First-principles data

monoclinic Ca₃Al₂As₄ (space group No. 15) was studied in r2SCAN meta-GGA, where its square root of the a-axis mean-square displacement of Ca at 298 K equals 0.099 Å, its root mean square displacement (RMSD) of Ca along the crystallographic b axis at 298 K equals 0.096 Å, its root-mean-square displacement of calcium along the c axis at 298 K equals 0.137 Å, its square root of the a-axis mean-square displacement of Al at 298 K equals 0.091 Å, its root mean square displacement (RMSD) of Al along the crystallographic b axis at 298 K equals 0.087 Å and its root-mean-square displacement of aluminum along the c axis at 298 K equals 0.092 Å.
Within r2SCAN+rVV10, monoclinic AuAlTe (space group No. 12) is found to have a square root of the a-axis mean-square displacement of Au at 298 K of 0.097 Å, a root mean square displacement (RMSD) of Au along the crystallographic b axis at 298 K of 0.100 Å, a root-mean-square displacement of gold along the c axis at 298 K of 0.147 Å, a square root of the a-axis mean-square displacement of Al at 298 K of 0.093 Å, a root mean square displacement (RMSD) of Al along the crystallographic b axis at 298 K of 0.095 Å and a root-mean-square displacement of aluminum along the c axis at 298 K of 0.145 Å.
Within r2SCAN+U, Ca3Mn2Ge3O12 (space group I41/a) is found to have a root-mean-square displacement of oxygen along the c axis at 298 K of 0.081 Å and a root-mean-square displacement of oxygen perpendicular to the c axis at 298 K of 0.083 Å.
hydroxylborite (Mg₃(BO₃)(OH)₃) was studied in r2SCAN meta-GGA, where its root-mean-square displacement of oxygen along the c axis at 298 K equals 0.085 Å and its root-mean-square displacement of oxygen perpendicular to the c axis at 298 K equals 0.076 Å.
Within r2SCAN+rVV10, La3CuGeSe7 (space group P63) is found to have a root-mean-square displacement of lanthanum along the c axis at 298 K of 0.095 Å, a root-mean-square displacement of lanthanum perpendicular to the c axis at 298 K of 0.090 Å, a root-mean-square displacement of copper along the c axis at 298 K of 0.165 Å, a root-mean-square displacement of copper perpendicular to the c axis at 298 K of 0.100 Å, a root-mean-square displacement of germanium along the c axis at 298 K of 0.082 Å and a root-mean-square displacement of germanium perpendicular to the c axis at 298 K of 0.096 Å.
Within r2SCAN meta-GGA, orthorhombic Ca₃BCNCl₂ (space group No. 62) is found to have a square root of the a-axis mean-square displacement of C at 298 K of 0.098 Å, a root mean square displacement (RMSD) of C along the crystallographic b axis at 298 K of 0.095 Å, a root-mean-square displacement of carbon along the c axis at 298 K of 0.088 Å, a square root of the a-axis mean-square displacement of N at 298 K of 0.117 Å, a root mean square displacement (RMSD) of N along the crystallographic b axis at 298 K of 0.106 Å and a root-mean-square displacement of nitrogen along the c axis at 298 K of 0.089 Å.
Zn2GaCr3Te8 (space group R-3m) was studied in r2SCAN+rVV10, where its root-mean-square displacement of tellurium along the c axis at 298 K equals 0.093 Å and its root-mean-square displacement of tellurium perpendicular to the c axis at 298 K equals 0.092 Å.
CaCrO(AsO4) (space group C2/c) was studied in r2SCAN+U, where its square root of the a-axis mean-square displacement of As at 298 K equals 0.061 Å, its root mean square displacement (RMSD) of As along the crystallographic b axis at 298 K equals 0.061 Å, its root-mean-square displacement of arsenic along the c axis at 298 K equals 0.065 Å, its square root of the a-axis mean-square displacement of O at 298 K equals 0.082 Å, its root mean square displacement (RMSD) of O along the crystallographic b axis at 298 K equals 0.084 Å and its root-mean-square displacement of oxygen along the c axis at 298 K equals 0.088 Å.
Within r2SCAN+U, orthorhombic CaV₂O₄ (space group No. 20) is found to have a square root of the a-axis mean-square displacement of Ca at 298 K of 0.059 Å, a root mean square displacement (RMSD) of Ca along the crystallographic b axis at 298 K of 0.072 Å, a root-mean-square displacement of calcium along the c axis at 298 K of 0.078 Å, a square root of the a-axis mean-square displacement of V at 298 K of 0.058 Å, a root mean square displacement (RMSD) of V along the crystallographic b axis at 298 K of 0.057 Å and a root-mean-square displacement of vanadium along the c axis at 298 K of 0.057 Å.
Within r2SCAN meta-GGA, Ca2MgS3 (space group P-3m1) is found to have a root-mean-square displacement of calcium along the c axis at 298 K of 0.089 Å, a root-mean-square displacement of calcium perpendicular to the c axis at 298 K of 0.086 Å, a root-mean-square displacement of magnesium along the c axis at 298 K of 0.100 Å, a root-mean-square displacement of magnesium perpendicular to the c axis at 298 K of 0.107 Å, a root-mean-square displacement of sulfur along the c axis at 298 K of 0.084 Å and a root-mean-square displacement of sulfur perpendicular to the c axis at 298 K of 0.085 Å.
monoclinic Lu₅Ru₂O₁₂ (space group No. 12) was studied in r2SCAN meta-GGA, where its square root of the a-axis mean-square displacement of O at 298 K equals 0.076 Å, its root mean square displacement (RMSD) of O along the crystallographic b axis at 298 K equals 0.071 Å and its root-mean-square displacement of oxygen along the c axis at 298 K equals 0.075 Å.
Within r2SCAN+U, CaMn2O4 (space group Pbcm) is found to have a square root of the a-axis mean-square displacement of Ca at 298 K of 0.065 Å, a root mean square displacement (RMSD) of Ca along the crystallographic b axis at 298 K of 0.075 Å, a root-mean-square displacement of calcium along the c axis at 298 K of 0.080 Å, a square root of the a-axis mean-square displacement of Mn at 298 K of 0.080 Å, a root mean square displacement (RMSD) of Mn along the crystallographic b axis at 298 K of 0.068 Å and a root-mean-square displacement of manganese along the c axis at 298 K of 0.059 Å.